DFT results

| crystal | symmetry | functional | result |
|---|---|---|---|
| beta-ZnMoO$_4$ | - | r2SCAN meta-GGA | unit cell volume (12 atoms) 130.8 Å³ |
| Cd$_7$HgTe$_8$ | P3m1 | PET-MAD-S 1.6 (machine-learned potential) | unit cell volume (16 atoms) 564.5 Å³; volume per atom 35.28 Å³ |
| Heusler ScCu$_2$Al | - | DFT (PBEsol) | unit cell volume (16 atoms) 230.7 Å³ |
| BAl$_2$N$_3$ | Cc | MS1 | unit cell volume 211.5 Å³; number of atoms in the cell 24 |
| Hf$_2$MnRh | P4/mmm | rSCAN | unit cell volume 64.53 Å³; number of formula units Z 1; volume per atom 16.13 Å³ |
| Cd$_3$HgS$_4$ | P3m1 | r2SCAN meta-GGA | unit cell volume 205.2 Å³; number of formula units Z 1; volume per atom 25.65 Å³ |
| YZn$_3$Ga | I4mm | r2SCAN meta-GGA | unit cell volume (10 atoms) 177.7 Å³ |
| Na$_2$Ge$_2$O$_5$ | C2/m | r2SCAN meta-GGA | unit cell volume (Z = 2) 234.2 Å³; volume per atom 13.01 Å³ |
| MgScCu2 | Fm-3m | DFT (PBEsol) | unit cell volume (16 atoms) 250.8 Å³ |
| Ca$_2$PdHgO$_4$ | P4/mmm | DFT (PBEsol) | unit cell volume 134.6 Å³; number of atoms in the cell 8 |
| cubic CsHgCl3 | Pm-3m | TPSS | unit cell volume 156.7 Å³; number of formula units Z 1 |
| M'-YTaO$_4$ | P2/c | DFT (PBE) | unit cell volume (12 atoms) 150.3 Å³; volume per atom 12.53 Å³ |
| Pb2TiO(SeO3)2ClF | P21 | r2SCAN+rVV10 | unit cell volume 439.3 Å³; number of atoms in the cell 28 |
| MgCd$_2$S$_3$ | Imm2 | SCAN | unit cell volume (12 atoms) 290.6 Å³ |
| ZrMn3N | P4/mmm | r2SCAN+rVV10 | unit cell volume 68.00 Å³; number of atoms in the cell 5 |
| (As$_4$S$_5$)(S$_8$)$_3$ | P1 | r2SCAN+D4 | unit cell volume 902.6 Å³; number of formula units Z 1 |
| KPF$_6$ | R$\bar{3}$ | r2SCAN0 | unit cell volume (hexagonal axes) 307.2 Å³; number of formula units Z 3 |
| Cd$_2$GeS$_4$ | I$\bar{4}$2m | DFT (PBEsol) | unit cell volume 342.8 Å³; number of atoms in the cell 14 |
| Na4OBrI | I4mm | SevenNet-l3i5 (machine-learned potential) | unit cell volume 337.1 Å³; number of formula units Z 2 |
| zinc-blende AlSb | - | TPSS | unit cell volume (8 atoms) 239.2 Å³ |
| In4GaAs4Sb | R3m | mBEEF | unit cell volume (hexagonal axes) 860.8 Å³; number of formula units Z 3 |
| AgAl | Pnma | DFT (PBEsol) | unit cell volume (Z = 4) 134.3 Å³; volume per atom 16.79 Å³ |
| Cd$_5$HgZn$_2$Te$_8$ | P3m1 | r2SCAN meta-GGA | unit cell volume (16 atoms) 538.0 Å³; volume per atom 33.62 Å³ |
| Ca$_4$Si$_2$Se$_7$S | Pm | PET-OMat-S (machine-learned potential) | unit cell volume 366.1 Å³; number of formula units Z 1 |